At the TASK level, AgGaSi₂P₄ in Pc shows a computed difference between the minimum direct gap and the fundamental gap with the TASK functional of 0.14 eV.

According to r2SCAN, TmMnGe in Pnma has a rigidity modulus of 61.4 GPa, a modulus of elasticity of 149 GPa, a Poisson's ratio ν of 0.21, a ρ_calc of 8.57 g cm⁻³, an incompressibility K of 86.3 GPa and a universal anisotropy of 0.29.

At the r2SCAN level, Nb₂V₃As₂ in C2/m shows a magnetization of 0.045 T and a spin polarization at the Fermi level of 4 %.

At the r2SCAN+rVV10 shifted to the HSE06 gap level, Li₃LuI₆ in C2 shows a n(589 nm) nearly ⊥ ab of 2.10, a refractive index at 589 nm for light polarized at 9° to a of 2.11 and a n_b(589 nm) of 2.11.

According to HSE06, Sr₂AlBiO₆ in I4/m (remark: doubtful) has a directionally averaged hole effective mass (harmonic mean) of 1.219 m0.

According to r2SCAN+rVV10, La2SiAs in Cmcm has an elastic tensor component C11 of 133 GPa, an elastic tensor component C12 of 46.3 GPa, an elastic tensor component C13 of 58.7 GPa, an elastic tensor component C22 of 108 GPa, an elastic tensor component C23 of 27.5 GPa and an elastic tensor component C33 of 123 GPa.

At the r2SCAN + spin-orbit coupling level, CsBiO₂ in C2/c shows a spin splitting of the valence band of 0.00 meV, a valence-band spin-splitting coefficient α of 0.00 eV Å, a spin splitting Δ_CB of 0.00 meV and a conduction-band spin-splitting coefficient α of 0.00 eV Å.

At the HSE06 level, CaAgF₅ in P1̄ shows a computed band gap E_g of 3.0 eV.